| formula | symmetry | theory | result |
|---|---|---|---|
| TcCuAl₂ (101) surface | P4/mmm | r²SCAN | surface energy 2.14 J/m² |
| SrInAlGe2 | P3m1 | HISS | theoretical band gap 0.00 eV |
| Cs₇Co₄F₁₅ | P2₁/c | r²SCAN+U shifted to the HSE06 gap | onset of direct absorption at 1 per μm 5.12 eV; theoretical onset above band gap 0.16 eV; onset of direct absorption at 10 per μm 7.50 eV; direct absorption at 589 nm 0.00 per μm; efficiency of an ideal solar cell 0.5 μm thick by direct absorption 0.0 % |
| V₂WB₆ | P6/mmm | r²SCAN | unscreened plasma energy of free electrons 6.43 eV; least unscreened plasma energy over polarisations 5.99 eV; plasmonic quality −ε1/ε2 at 633 nm 0.81; sunlight absorbed by an opaque piece 30 %; daylight through a 10 nm film 26 %; width of hyperbolic range 0.00 eV |